Simulation summary

[DD-r2SCANH] β-lithium metatitanate (C2/c): excess of the least direct gap over the band gap by DD-r2SCANH = 0.20 eV
[DD-r2SCANH with spin-orbit coupling] tetragonal bismuthyl iodide: excess of the least direct gap over the band gap by DD-r2SCANH = 0.07 eV
[DD-r2SCANH with spin-orbit coupling] Te2SO7 (Pmn21): excess of the least direct gap over the band gap by DD-r2SCANH = 0.07 eV
[DD-r2SCANH] monoclinic NaHCl2 (C2/m): excess of the least direct gap over the band gap by DD-r2SCANH = 0.00 eV
[DD-r2SCANH with spin-orbit coupling] monoclinic Sr2InSbO6 (P21/c): excess of the least direct gap over the band gap by DD-r2SCANH = 0.05 eV
[DD-r2SCANH] calcite-type magnesium carbonate: excess of the least direct gap over the band gap by DD-r2SCANH = 0.44 eV
[DD-r2SCANH] orthorhombic LiSi2N3 (Cmc21): excess of the least direct gap over the band gap by DD-r2SCANH = 0.50 eV
[DD-r2SCANH with spin-orbit coupling] Pt4Si3P2S3 (R3): excess of the least direct gap over the band gap by DD-r2SCANH = 0.16 eV
[DD-r2SCANH] nitratine (NaNO3) (R-3c): excess of the least direct gap over the band gap by DD-r2SCANH = 0.31 eV
[DD-r2SCANH with spin-orbit coupling] orthorhombic BaB2O4 (barium borate) (Pbcn): excess of the least direct gap over the band gap by DD-r2SCANH = 0.04 eV
[DD-r2SCANH with spin-orbit coupling] BaCaGe (Pnma): excess of the least direct gap over the band gap by DD-r2SCANH = 0.00 eV
[DD-r2SCANH with spin-orbit coupling] La2BePdO6 (R-3): excess of the least direct gap over the band gap by DD-r2SCANH = 0.00 eV
[DD-r2SCANH] cristobalite-like boron phosphate: excess of the least direct gap over the band gap by DD-r2SCANH = 0.16 eV
[DD-r2SCANH with spin-orbit coupling] RbAu(IO3)4 (C2): excess of the least direct gap over the band gap by DD-r2SCANH = 0.18 eV
[DD-r2SCANH with spin-orbit coupling] tetragonal Sr4Bi2O (I4mm): excess of the least direct gap over the band gap by DD-r2SCANH = 0.16 eV
[DD-r2SCANH] LiBO2 (I-42d): excess of the least direct gap over the band gap by DD-r2SCANH = 0.04 eV